Computed values

| Compound | Space group | System | Theory | Remark | Result |
|---|---|---|---|---|---|
| sodium peroxydisulfate | P-1, No. 2 | hole-type charge carriers | r²SCAN+SOC | The holes are so heavy that they may hop rather than move in bands, which the calculation assumes | S at carrier concentration 1e+18 cm⁻³ and T = 300 K 787 μV K⁻¹; S at carrier concentration 1e+19 cm⁻³ and T = 300 K 588 μV K⁻¹; S at carrier concentration 1e+20 cm⁻³ and T = 300 K 390 μV K⁻¹; S at carrier concentration 1e+21 cm⁻³ and T = 300 K 189 μV K⁻¹ |
| KMnAlO4 | P2/m, No. 10 | - | r²SCAN+SOC | - | magnetocrystalline anisotropy K 0.17 MJ/m³; MCA energy 0.093 meV per magnetic atom |
| Ge(100) covered by MgSiAs2(001), lattice match 2 | - | - | r²SCAN+rVV10 with HSE06 band edges | this method missed its lab check | valence-band edge of the film above that of the substrate -1.07 eV; conduction-band edge of the film above that of the substrate 0.02 eV |
| NiAs-type chromium monotelluride | - | - | r2SCAN | - | elastic constant C11 90.7 GPa; elastic constant C12 59.9 GPa; elastic constant C13 47.3 GPa; elastic constant C33 98.3 GPa; elastic constant C44 23.0 GPa |